Simulation summary

| compound | symmetry | case | method | result |
|---|---|---|---|---|
| CoPt5 | Cmmm | - | DFT-r2SCAN | magnetic moment on the cobalt atom 2.32 μ_B |
| B2HfRu2 | I4/mmm | under 12 GPa | DFT (LDA) | density of states N(E) averaged over approximately EF ± 0.2 eV 0.564 states/eV per atom |